First-principles data

- Al$_{3}$Pt (R-3m): r²SCAN volume of the conventional unit cell (hexagonal axes) 187.1 Å³, number of atoms in the cell 12, volume per atom 15.59 Å³
- NbNiSr$_{2}$O$_{6}$ (I4/m): r²SCAN volume of the conventional unit cell 239.6 Å³, number of formula units Z 2
- BiGeSe$_{2}$I (R3m): r2SCAN+D4 volume of the conventional unit cell (hexagonal axes, 15 atoms) 446.7 Å³
- Ga$_{3}$Zr$_{5}$HfN$_{3}$ (Cm): GAM volume of the conventional unit cell (24 atoms) 389.7 Å³
- Mo$_{14}$WNb (P4/mmm): r²SCAN volume of the conventional unit cell (16 atoms) 252.5 Å³
- Sr$_{3}$SiN$_{3}$ (R-3): GGA-PBEsol volume of the conventional unit cell (hexagonal axes) 750.8 Å³, number of formula units Z 6
- Lu2Cu2Co2AsP3 (C2): SevenNet-l3i5 (machine-learned potential) volume of the conventional unit cell 290.7 Å³, number of formula units Z 2, volume per atom 14.54 Å³
- NaK$_{2}$HTe (P4/mmm): r2SCAN+rVV10 volume of the conventional unit cell (Z = 1) 135.4 Å³, volume per atom 27.09 Å³
- xenon (Im-3m): rVV10 volume of the conventional unit cell 111.0 Å³, number of atoms in the cell 2, volume per atom 55.52 Å³
- zircon-type yttrium arsenate: GGA-PBEsol volume of the conventional unit cell 314.3 Å³, number of atoms in the cell 24, volume per atom 13.09 Å³
- CrLiS$_{2}$ (C2/m): PET-OMat-S (machine-learned potential) volume of the conventional unit cell (8 atoms) 126.8 Å³, volume per atom 15.85 Å³
- stannous fluoride (P-3m1): r²SCAN volume of the conventional unit cell (3 atoms) 39.39 Å³
- PbSi$_{11}$ (P3m1): WC volume of the conventional unit cell 260.0 Å³, number of formula units Z 1
- SC16 gallium arsenide: PET-OMat-S (machine-learned potential) volume of the conventional unit cell 351.0 Å³, number of atoms in the cell 16
- Hg$_{2}$Zn$_{2}$S$_{3}$Se (R3m): MACE-MPA-0 (machine-learned potential) volume of the conventional unit cell (hexagonal axes) 586.4 Å³, number of atoms in the cell 24
- C14H26N4 (P-1): r2SCAN+rVV10 volume of the conventional unit cell 337.9 Å³, number of atoms in the cell 44
- Sn$_{2}$In$_{2}$IBr$_{5}$ (Cm): r²SCAN volume of the conventional unit cell 749.0 Å³, number of formula units Z 2
- Zn$_{2}$Rb$_{2}$H$_{4}$ClF (I4/mmm): rVV10 volume of the conventional unit cell 316.5 Å³, number of formula units Z 2, volume per atom 15.83 Å³
- NaNbN2 (R-3m): DFT-LDA volume of the conventional unit cell (hexagonal axes) 136.3 Å³, number of formula units Z 3, volume per atom 11.36 Å³
- CuYCl4 (I-4): GGA-PBEsol (remark: doubtful: it relaxed to a cell whose proportions differ from the given one's by over 8%) volume of the conventional unit cell (Z = 2) 331.9 Å³
- cubic strontium titanate (Pm-3m): MACE-MPA-0+D3(BJ) (machine-learned potential) volume of the conventional unit cell (5 atoms) 60.12 Å³
- aluminum (I4/mmm): rSCAN volume of the conventional unit cell 31.92 Å³, number of atoms in the cell 2, volume per atom 15.96 Å³
- Lu4Ni3Si3I (P-6m2): r²SCAN volume of the conventional unit cell (Z = 1) 213.9 Å³, volume per atom 19.45 Å³
- PtTiS$_{3}$Te (P3m1): BEEF-vdW volume of the conventional unit cell 139.0 Å³, number of atoms in the cell 6, volume per atom 23.16 Å³
- sodium aluminate (I-42d): DFT-LDA volume of the conventional unit cell (16 atoms) 187.5 Å³
- ZnZr$_{2}$N (C2/m): r²SCAN volume of the conventional unit cell 128.6 Å³, number of formula units Z 2, volume per atom 16.07 Å³
- AlSrBa$_{2}$O$_{4}$F (P4/nmm): r²SCAN volume of the conventional unit cell 327.4 Å³, number of formula units Z 2
- Sc4MgPd3 (P4/mmm): r²SCAN volume of the conventional unit cell (Z = 1) 150.2 Å³
- B20 AlPt: r2SCANh volume of the conventional unit cell (8 atoms) 115.3 Å³
- Au$_{2}$VNb$_{3}$ (P-1): r²SCAN volume of the conventional unit cell 202.7 Å³, number of formula units Z 2
- MoTiNbS$_{6}$ (P3m1): r2SCAN+rVV10 volume of the conventional unit cell (9 atoms) 169.8 Å³
- CdAl2SnO6 (P-3m1): r2SCAN+D3(BJ) volume of the conventional unit cell (10 atoms) 115.2 Å³